Calculated properties

Formula & Symmetry & Case & Method & Density-of-states mass of the holes in HSE06 [mₑ] \\
\hline
Ag$_2$HgSnSe$_2$S$_2$ & C2 & carriers: holes & HSE06 with spin-orbit coupling where it matters, at 300 K & 0.80 \\